DFT results

[rev-vdW-DF2] WB (C2/c), In substituting for W, 1 in 14 (remark: doubtful: it includes the strain energy of another functional's geometry): substitution energy = 4.00 eV
[DFT (r2SCAN)] NbPd14Zn (P4/mmm), In substituting for Pd (site 1 of 5), 1 in 28: substitution energy = -1.84 eV
[hybrid DFT (HSE06)] orthorhombic Cu2SiO3 (No. 36), Al atom occupying a Si lattice site, 1 in 6 (remark: doubtful: it includes the strain energy of another functional's geometry): substitution energy = 0.82 eV
[r²SCAN+D3(BJ)] monoclinic CaCdI4 (No. 12), Br atom occupying an I lattice site (next to 1 Ca and 2 Cd), 1 in 24: substitution energy = -0.42 eV
[r²SCAN+SOC] monoclinic Ta2Nb3Ru5 (No. 10), Pb atom occupying a Ta lattice site, 1 in 6 (remark: doubtful: it includes the strain energy of another functional's geometry): substitution energy = 2.16 eV
[DFT (r2SCAN)] CaGa4O7 (C2/c), C substituting for O (site 1 of 4), 1 in 14: substitution energy = 7.60 eV
[PET-OMat-S+D3(BJ) (machine-learned potential)] kesterite Cu2ZnGeS4 (I-4), As substituting for Ge, 1 in 4: substitution energy = 1.54 eV
[DFT (PBEsol)] monoclinic MnCo2CuN (No. 10), Cd atom occupying a Cu lattice site, 1 in 6: substitution energy = -0.09 eV
[DFT (r2SCAN)] cubic Ti3Sn (No. 221), Lu atom occupying a Ti lattice site, 1 in 24: substitution energy = 0.39 eV
[DFT (PBEsol)] L21 VNi2Al, Hg atom occupying an Al lattice site, 1 in 8: substitution energy = 1.59 eV
[DFT (r2SCAN)] hexagonal TaSnSe2 (No. 187), Sb atom occupying a Sn lattice site, 1 in 9 (remark: doubtful): substitution energy = 0.21 eV
[DFT (LDA)] monoclinic yttrium niobate, Cd atom occupying an Y lattice site, 1 in 4 (remark: doubtful: it includes the strain energy of another functional's geometry): substitution energy = 9.39 eV